Computed values

barium gold oxide (Ba7Au4O) (#12) by r²SCAN -> mean Bader basin volume (Ba) 32.7 Å³, mean Bader basin volume (Au) 46.9 Å³, mean Bader basin volume (O) 22.1 Å³
W2Ga3Al4 (C2/m) by r²SCAN -> mean Bader basin volume (W) 25.6 Å³, mean Bader basin volume (Ga) 15.8 Å³, mean Bader basin volume (Al) 9.2 Å³
silver gallium sulfide (Ag9GaS6) (#1) by r²SCAN -> mean Bader basin volume (Ag) 18.8 Å³, mean Bader basin volume (Ga) 11.9 Å³, mean Bader basin volume (S) 22.3 Å³
Ta5Mn4Pd intermetallic (#123) by r²SCAN -> mean Bader basin volume (Ta) 14.6 Å³, mean Bader basin volume (Mn) 13.5 Å³, mean Bader basin volume (Pd) 18.9 Å³
Mg3In (I4/mmm) by r²SCAN -> mean Bader basin volume (Mg) 11.3 Å³, mean Bader basin volume (In) 55.6 Å³
strontium manganese tantalum oxide (Sr2MnTaO6) (#12) by r²SCAN+U -> mean Bader basin volume (Sr) 15.8 Å³, mean Bader basin volume (Mn) 7.6 Å³, mean Bader basin volume (Ta) 8.8 Å³, mean Bader basin volume (O) 12.9 Å³
C18H6Br2Cl6N (#2) by r²SCAN+rVV10 -> mean Bader basin volume (C) 9.7 Å³, mean Bader basin volume (H) 6.3 Å³, mean Bader basin volume (N) 16.2 Å³, mean Bader basin volume (Br) 35.6 Å³, mean Bader basin volume (Cl) 30.1 Å³
AgHfSi2O7 (#5) by r²SCAN -> mean Bader basin volume (Ag) 16.1 Å³, mean Bader basin volume (Hf) 10.0 Å³, mean Bader basin volume (Si) 2.8 Å³, mean Bader basin volume (O) 14.7 Å³
C3H2N2O3 (P21/c) by r²SCAN+rVV10 -> mean Bader basin volume (C) 4.5 Å³, mean Bader basin volume (H) 2.4 Å³, mean Bader basin volume (O) 17.7 Å³, mean Bader basin volume (N) 14.2 Å³
Ni2Sc3B2N3 (#139) by r²SCAN -> mean Bader basin volume (Ni) 11.0 Å³, mean Bader basin volume (Sc) 9.1 Å³, mean Bader basin volume (B) 6.3 Å³, mean Bader basin volume (N) 13.8 Å³
cesium thallium lanthanum bromide (Cs2TlLaBr6) (#14) by r²SCAN+rVV10 -> mean Bader basin volume (Cs) 40.2 Å³, mean Bader basin volume (Tl) 32.0 Å³, mean Bader basin volume (La) 21.6 Å³, mean Bader basin volume (Br) 43.9 Å³
zinc gold fluoride (ZnAu2F12) (#15) by r²SCAN -> mean Bader basin volume (Zn) 8.5 Å³, mean Bader basin volume (Au) 11.3 Å³, mean Bader basin volume (F) 13.7 Å³
CeI2Br (#11) by r²SCAN+U -> mean Bader basin volume (Ce) 21.5 Å³, mean Bader basin volume (I) 44.2 Å³, mean Bader basin volume (Br) 32.7 Å³
Sr2Rh3AgBi4 intermetallic (#115) by r²SCAN+rVV10 -> mean Bader basin volume (Sr) 20.2 Å³, mean Bader basin volume (Rh) 23.9 Å³, mean Bader basin volume (Ag) 22.1 Å³, mean Bader basin volume (Bi) 28.0 Å³
Zr4ON (#15) by r²SCAN -> mean Bader basin volume (Zr) 18.4 Å³, mean Bader basin volume (O) 10.8 Å³, mean Bader basin volume (N) 12.4 Å³
CaSnSi4O10 (#130) by r²SCAN -> mean Bader basin volume (Ca) 12.8 Å³, mean Bader basin volume (Sn) 20.8 Å³, mean Bader basin volume (Si) 2.7 Å³, mean Bader basin volume (O) 17.1 Å³